First-principles data

Crystal & Symmetry & System & Functional & Remark & r2SCAN+U direction-averaged lattice thermal conductivity κ$_L$ at room temperature [W/(m·K)] & κ$_{lat}$ along the lowest-conductivity axis (T = 300 K, BTE, r²SCAN+U) [W/(m·K)] & Ratio of κ$_{ph}$ along the most conductive direction to that along the least conductive (300 K, Boltzmann equation, r²SCAN+U) \\
\hline
Bi$_3$Ni$_2$MnO$_{15}$P$_3$ & P$\bar{1}$, no. 2 & temperature: 300 & Boltzmann equation in r²SCAN+U & without scattering by spins & 3.00 & 2.36 & 1.46 \\